DFT results

| Compound | Symmetry | Method | Result |
|---|---|---|---|
| Ir₃Cr | No. 194 | DFT-PBEsol | V/N 13 Å^3/atom |
| TiMo2S5Se | P3m1 | r²SCAN+D3(BJ) | minimum optical phonon frequency ω_min at the Γ point (imaginary modes negative) 25.43 cm-1 |